| Compound | Symmetry | System | Theory | Remark | Result |
|---|---|---|---|---|---|
| C10H10Fe2O6Se2Sn | P-1 | 57Fe Mössbauer parameters | r2SCAN+rVV10 | - | average isomer shift relative to α-Fe -0.19 mm/s |
| double perovskite Ba2CaWO6 | Fm-3m | - | r2SCAN+U | - | formation energy from the elements -3.07 eV per atom |
| Ba2ZnWO6 | Fm-3m | - | r2SCAN meta-GGA | - | implicit (volume expansion) part of the temperature derivative of the energy gap at 300 K 0.04 meV/K; lattice expansion contribution to the zero-point renormalization of the band gap 10 meV; band gap shift at 300 K due to zero-point and thermal lattice expansion 20 meV |
| Zr2TiNb | P4/mmm | - | r2SCAN meta-GGA | The state that began with all its spins parallel has moments of quite other sizes, and lies 71 meV per spin above this order in r2SCAN, which is far less than in the model. So its spins don't follow the model, and none of these values can be relied on | TMF 968 K; energy width of the spin-wave spectrum 279 meV; largest spin-wave velocity 65 km/s |
| SrCaZnP2 | Cmc21 | hole carriers | r2SCAN+SOC | The undoped crystal's own electrons and holes change the coefficient by 10 μV/K or more up to 10¹⁸ per cm³ at 600 K and up to 10¹⁹ at 900 K, and the second set's often at heavier doping and lower temperature too. Those values hang on the gap, and on giving electrons and holes the same relaxation time. r2SCAN usually makes a gap too narrow. HSE06 gives these bands a gap of 0.99 eV | S at carrier concentration 1e+18 cm⁻³ and T = 600 K 493 μV K⁻¹; S at carrier concentration 1e+19 cm⁻³ and T = 600 K 330 μV K⁻¹; S at carrier concentration 1e+20 cm⁻³ and T = 600 K 155 μV K⁻¹; S at carrier concentration 1e+21 cm⁻³ and T = 600 K 55 μV K⁻¹ |
| MgInTiCl6 | Cc | - | r2SCAN+U+rVV10 | - | In 5s orbital occupancy per atom 1.9; In 5s-band center vs. VBM (occupied states) -2.01 eV; In 5p orbital occupancy per atom 0.7; Ti 3d orbital occupancy per atom 2.4; Ti 3d-band center vs. VBM (occupied states) -2.53 eV; Cl 3p orbital occupancy per atom 5.6 |
| CePtZn | Pnma | - | r2SCAN meta-GGA | - | μ0M 0.19 T; spin polarization P at the Fermi energy 50 % |
| CaBi2S4 | Cmcm | - | PET-OMat-S (machine-learned potential) | - | lowest zone-center optical phonon frequency (negative if imaginary) -63.81 cm^-1 |
| MgZrIn2 | I4/mmm | - | r2SCAN meta-GGA | - | real dielectric function ε1(633 nm) 2.4; imaginary part of the dielectric function at 633 nm 24 |
| BaCdSe2O6 | R-3 | - | DFT (PBEsol) | - | compression modulus 59 GPa |
| SrCo4P3 | P4/mmm | - | LDA (VWN) | - | average DOS within approximately ±0.2 eV of the Fermi level 0.471 states/eV per atom |
| GdPdAl | Pnma | neutral vacant Pd site, μ_Pd at the Pd-rich limit | r2SCAN meta-GGA | - | E_f 2.81 eV |
| GaP(110) covered by NaBr(100) | - | - | r2SCAN+rVV10 | - | W_sep 0.213 J m⁻²; shortest film–substrate distance 2.66 Å; interfacial dipole -0.612 eV |
| CaAu3Sn2 | C2/m | - | r2SCAN meta-GGA | - | ρλ figure of merit along the worst transport axis 26.7 ×10⁻¹⁶ Ω m² |
| Y4CSeS2 | P2/m | Br atom occupying a S lattice site (site 2 of 2), 1/8 substitution | DFT (PBEsol) | - | average DOS within approximately ±0.4 eV of the Fermi level 0.296 states/eV per atom |
| NaNpO2(CO3) | Pmn21 | - | r2SCAN meta-GGA | without LO-TO splitting | top zone-centre optical mode 1508 cm^-1 |